{"formula": "Mn₂VS₄", "sg": "P-1", "xc": "r²SCAN", "r.m.s. amplitude of vibration of manganese parallel to the a axis at 298 K [angstrom]": 0.109, "rms displacement of Mn along the b axis at 298 K [angstrom]": 0.087, "u_rms of Mn along c at 298 K [angstrom]": 0.085, "r.m.s. amplitude of vibration of vanadium parallel to the a axis at 298 K [angstrom]": 0.092, "rms displacement of V along the b axis at 298 K [angstrom]": 0.082, "u_rms of V along c at 298 K [angstrom]": 0.085}
{"formula": "AgAsSeO6", "sg": "P312", "xc": "r²SCAN", "u_rms of Ag along c at 298 K [angstrom]": 0.096, "r.m.s. amplitude of thermal vibration of Ag transverse to the c-axis at T = 298 K [angstrom]": 0.134, "u_rms of As along c at 298 K [angstrom]": 0.095, "r.m.s. amplitude of thermal vibration of As transverse to the c-axis at T = 298 K [angstrom]": 0.064, "u_rms of Se along c at 298 K [angstrom]": 0.091, "r.m.s. amplitude of thermal vibration of Se transverse to the c-axis at T = 298 K [angstrom]": 0.063}
{"formula": "K₃Tl₃SnO₈", "sg": "R-3m", "xc": "r²SCAN", "u_rms of O along c at 298 K [angstrom]": 0.094, "r.m.s. amplitude of thermal vibration of O transverse to the c-axis at T = 298 K [angstrom]": 0.089}
{"formula": "hexagonal NiTe", "xc": "r²SCAN", "u_rms of Ni along c at 298 K [angstrom]": 0.097, "r.m.s. amplitude of thermal vibration of Ni transverse to the c-axis at T = 298 K [angstrom]": 0.105, "u_rms of Te along c at 298 K [angstrom]": 0.092, "r.m.s. amplitude of thermal vibration of Te transverse to the c-axis at T = 298 K [angstrom]": 0.080}
{"formula": "BaV₆O₁₁", "sg": "Cmcm", "xc": "r²SCAN+U", "r.m.s. amplitude of vibration of oxygen parallel to the a axis at 298 K [angstrom]": 0.076, "rms displacement of O along the b axis at 298 K [angstrom]": 0.077, "u_rms of O along c at 298 K [angstrom]": 0.072}
{"formula": "SrSnTeO₆", "sg": "P312", "xc": "r²SCAN", "u_rms of Sr along c at 298 K [angstrom]": 0.077, "r.m.s. amplitude of thermal vibration of Sr transverse to the c-axis at T = 298 K [angstrom]": 0.092, "u_rms of Sn along c at 298 K [angstrom]": 0.085, "r.m.s. amplitude of thermal vibration of Sn transverse to the c-axis at T = 298 K [angstrom]": 0.063, "u_rms of Te along c at 298 K [angstrom]": 0.078, "r.m.s. amplitude of thermal vibration of Te transverse to the c-axis at T = 298 K [angstrom]": 0.061}
{"formula": "FeAl₆", "sg": "Cmcm", "xc": "r²SCAN", "r.m.s. amplitude of vibration of iron parallel to the a axis at 298 K [angstrom]": 0.063, "rms displacement of Fe along the b axis at 298 K [angstrom]": 0.061, "u_rms of Fe along c at 298 K [angstrom]": 0.067, "r.m.s. amplitude of vibration of aluminum parallel to the a axis at 298 K [angstrom]": 0.077, "rms displacement of Al along the b axis at 298 K [angstrom]": 0.098, "u_rms of Al along c at 298 K [angstrom]": 0.104}
{"formula": "Cs₂ThF₆", "sg": "Immm", "xc": "r²SCAN", "r.m.s. amplitude of vibration of cesium parallel to the a axis at 298 K [angstrom]": 0.139, "rms displacement of Cs along the b axis at 298 K [angstrom]": 0.131, "u_rms of Cs along c at 298 K [angstrom]": 0.146, "r.m.s. amplitude of vibration of thorium parallel to the a axis at 298 K [angstrom]": 0.087, "rms displacement of Th along the b axis at 298 K [angstrom]": 0.104, "u_rms of Th along c at 298 K [angstrom]": 0.108}